crystal & space group & theory & result \\
\hline
MnFeZn$_{2}$ & I4/mmm, no. 139 & DFT (r2SCAN) & normalized volume derivative of the magnetic moment, (V/M)(dM/dV) 0.65; inverse volume compressibility 114 GPa \\
MnCoGe & Ima2, no. 46 & DFT (r2SCAN) & normalized volume derivative of the magnetic moment, (V/M)(dM/dV) 0.61; inverse volume compressibility 145 GPa \\
Y$_{3}$Fe$_{8}$Co & R$\bar{3}$m, no. 166 & DFT (r2SCAN) & normalized volume derivative of the magnetic moment, (V/M)(dM/dV) 0.71; inverse volume compressibility 111 GPa \\
EuRh$_{2}$P$_{2}$ & I4/mmm, no. 139 & DFT (r2SCAN) & normalized volume derivative of the magnetic moment, (V/M)(dM/dV) 0.06; inverse volume compressibility 146 GPa \\
Ta3WS8 & Imm2 & r2SCAN+rVV10 & normalized volume derivative of the magnetic moment, (V/M)(dM/dV) 0.52; inverse volume compressibility 37.8 GPa \\
Ba$_{3}$MgO & Pm$\bar{3}$m, no. 221 & r2SCAN+rVV10 & normalized volume derivative of the magnetic moment, (V/M)(dM/dV) 0.58 \\
ZrTi2In4 & I4/mmm & DFT (r2SCAN) & normalized volume derivative of the magnetic moment, (V/M)(dM/dV) 3.80; inverse volume compressibility 92.3 GPa \\
Ba2Cr2OSe2F2 & I4/mmm & DFT (r2SCAN) & normalized volume derivative of the magnetic moment, (V/M)(dM/dV) 0.19; inverse volume compressibility 66.1 GPa \\